Computed values

CaHg₃La₂ (P4/mmm, tetragonal) by DFT (PBEsol) → lowest zone-centre optic mode frequency (negative when imaginary) 43.76 cm⁻¹
AgIn₃Zr₄ (I4/mmm, tetragonal) by DFT (r2SCAN) → formation energy -0.33 eV/atom
C₂₀H₁₄MnO₁₀ (P1̄, triclinic) by r2SCAN+rVV10 → elastic shear modulus 9.6 GPa, Young's modulus (Y) 25.1 GPa, Poisson coefficient 0.30, D_calc 1.86 g cm⁻³, bulk modulus of elasticity 18.3 GPa, elastic anisotropy index Aᵁ 5.8
Ge₃LaMn (I4mm, tetragonal) by DFT (r2SCAN) → mean atomic spin moment of manganese including its induced spin density 2.44 μ_B
SnSbTe3 (P21/m) by r2SCAN+rVV10 → thermal-conductivity-weighted median phonon mean free path at room temperature from r2SCAN BTE calculations 26.6 nm, relative weight of four-phonon processes in the scattering of heat-conducting phonons at room temperature (r2SCAN Boltzmann transport) 7.6 %
Ge₆Ir₇Tb₄ (Im3̄m, cubic) by DFT (r2SCAN) → atomic volume 17.2 Å^3/atom
Mg₂PN₃(100)/Na₃P(0001) heterojunction by r2SCAN+rVV10 with HSE06 band edges → valence-band offset (Mg₂PN₃ minus Na₃P) -0.99 eV, conduction-band offset (Mg₂PN₃ minus Na₃P) 3.00 eV
GaInO₄Zn (P2/m, monoclinic), tin substituting for indium complexed with silicon substituting for gallium, ordered alloy by hybrid DFT (HSE06) → magnetic moment (q = +2) 0 μ_B
Sc2Ru3Cu (R-3m) by DFT (r2SCAN) → L* value 85, a* coordinate in CIELAB color space 2, CIELAB yellow-blue coordinate b* 2, C* (CIELAB color) 3
CsF₆FeSr (Imma, orthorhombic) by r2SCAN+U → ⟨V_Bader⟩(Cs) 36.7 Å³, ⟨V_Bader⟩(Sr) 17.1 Å³, ⟨V_Bader⟩(Fe) 7.2 Å³, ⟨V_Bader⟩(F) 16.3 Å³
cubic AsCa₃N, p-type transport by r2SCAN+SOC (remark: The undoped crystal's own electrons and holes change the coefficient by 10 μV/K or more up to 10¹⁸ per cm³ at 900 K, and the second set's often at heavier doping and lower temperature too. Those values hang on the gap, and on giving electrons and holes the same relaxation time. r2SCAN usually makes a gap too narrow. HSE06 gives these bands a gap of 1.44 eV) → maximum PF/τ at room temperature 5.1 ×10¹⁰ W/(m K² s), maximum PF/τ at 600 K 17 ×10¹⁰ W/(m K² s), maximum PF/τ at 900 K 31 ×10¹⁰ W/(m K² s)
SSe₃W₂(0001) surface (P6̄m2, hexagonal), S termination above W, from the bulk band edges by r2SCAN+rVV10 → E_vac − E_VBM 5.15 eV
AuLaPb (P6₃/mmc, hexagonal) by DFT (r2SCAN) → shortest Au–Pb bond length 2.79 angstrom, shortest La–Au bond length 3.47 angstrom
rock-salt BrLi, Schottky pair by RPA+ on r2SCAN's orbitals → formation energy in the dilute limit (unbound, fully charged defects) 1.32 eV
Cl₁₈Cs₂PbTa₆ (R3̄, rhombohedral) by r2SCAN shifted to the HSE06 gap → refractive index perpendicular to the c axis at 589 nm 3.93, refractive index nc at 589 nm 4.08
I₂O₂W (P4/mmm, tetragonal) by r2SCAN+rVV10 → L* value 75, a* coordinate in CIELAB color space -3, CIELAB yellow-blue coordinate b* 16, C* (CIELAB color) 16
rhombohedral LaAlO₃(112̄0) with a Te(101̄0) overlayer by r2SCAN+rVV10 → W_sep 0.38 J m⁻², minimum atom–atom distance between film and substrate 2.91 angstrom, interface dipole potential step ΔV -0.16 eV
quartz (O₂Si) (P3₂21, trigonal), sodium at an interstitial site complexed with nitrogen substituting for oxygen by DFT (r2SCAN) (remark: the host may rearrange around N_O–Na_i(-2); some electrons of N_O–Na_i(-2) may be the host's own; the host may rearrange around Na_i(-1)) → association energy (energy cost of separating the pair) for (N_O-Naᵢ) (q = -2) from N_O (q = -1) + Naᵢ (q = -1) -0.12 eV
BaRhSi₂ (Cmcm, orthorhombic) by DFT (r2SCAN) → real part of the dielectric function at 633 nm -0.74, imaginary permittivity ε″ at 633 nm 9.3
Au₂Cs₃I₇ (I4/mmm, tetragonal) by r2SCAN+rVV10 → ⟨q_Bader⟩(Cs) 0.83 e, ⟨q_Bader⟩(Au) 0.11 e, ⟨q_Bader⟩(I) -0.39 e
Sr2ZnSi2O7 (P-421m), Nd on Sr's site by r2SCAN with HSE06 band edges (remark: further charges may be stable) → ZPL position for hole capture by a center of charge 0 5.16 eV, relaxation energy for hole capture in charge state 0 1.09 eV, average phonon energy ⟨ħω⟩ for hole trapping at a defect of charge 0 60 meV, lower bound on the Huang–Rhys factor S for hole capture in charge state 0 18.1, classical barrier ΔEb for non-radiative hole capture in the 0 charge state 3.79 eV, luminescence band maximum for radiative capture of a hole by the defect with charge 0 4.07 eV
Ir₂K₃O₉Zr (P6₃/mmc, hexagonal) by DFT (r2SCAN) → magnetic moment 0.00 Bohr magnetons per atom
GeSn (F4̄3m, cubic), partner: Zn(0001), face: (1 1 0) by a learned potential, on a structure that it relaxed and DFT didn't → MLIP work of adhesion Wad with Zn(0001) (MLIP-relaxed structure, no DFT relaxation) 1.00 J m⁻², Wad/W_coh with Zn(0001) (MLIP energies and geometry, not DFT-relaxed) 0.83, interface energy with Zn(0001) from a machine-learned potential (structure relaxed with that potential, not DFT) 0.61 J m⁻²
GaN, manganese substituting for gallium complexed with carbon substituting for nitrogen by DFT (r2SCAN) → association energy (energy cost of separating the pair) for (C_N-Mn_Ga) (q = +1) from C_N (q = 0) + Mn_Ga (q = +1) 1.89 eV, association energy (energy cost of separating the pair) for (C_N-Mn_Ga) (q = 0) from C_N (q = -1) + Mn_Ga (q = +1) 1.17 eV, association energy (energy cost of separating the pair) for (C_N-Mn_Ga) (q = -1) from C_N (q = -1) + Mn_Ga (q = 0) 0.44 eV, association energy (energy cost of separating the pair) for (C_N-Mn_Ga) (q = -2) from C_N (q = -1) + Mn_Ga (q = -1) -0.91 eV